DFT results

[r2SCAN+rVV10] Ba3V2S7 (P6_3, #173): saturation magnetization = 0.073 T
[r2SCAN+U] InPuF6 (Fm-3m, #225): saturation magnetization = 0.35 T
[r2SCAN+U+rVV10] Fr2CrI4 (I4/mmm, #139): saturation magnetization = 0.15 T, spin polarisation at the Fermi level = 100 %
[r²SCAN] Y2MgSn2 (Immm, #71): saturation magnetization = 0.11 T, spin polarisation at the Fermi level = -28 %
[r²SCAN] CoIr2Ga4 (R-3m, #166): saturation magnetization = 0.12 T, spin polarisation at the Fermi level = -44 %
[r²SCAN] Ba5Sr4 (I4/mmm, #139): saturation magnetization = 0.015 T, spin polarisation at the Fermi level = -1 %
[r2SCAN+U] Sr2NpMoO6 (P2_1/c, #14): saturation magnetization = 0.41 T
[r²SCAN] IrPd2Pt (P4mm, #99): saturation magnetization = 0.17 T, spin polarisation at the Fermi level = 11 %
[r²SCAN] Pd8Pt2Ag (C2/m, #12): saturation magnetization = 0.22 T, spin polarisation at the Fermi level = -46 %
[r2SCAN+rVV10] Cs2KMnAs2 (Ibam): saturation magnetization = 0.23 T, spin polarisation at the Fermi level = 100 %
[r²SCAN] Cu2VTe3 (C2/m): saturation magnetization = 0.13 T, spin polarisation at the Fermi level = -6 %
[r2SCAN+U] ZnV3O8 (P2_1/m, #11): saturation magnetization = 0.077 T